r2SCAN run on rhombohedral NdAl3(BO3)4 (R32, no. 155) finished: lattice contribution to the c-axis thermal conductivity at room temperature from Boltzmann transport theory at the r2SCAN level = 9.48 W/mK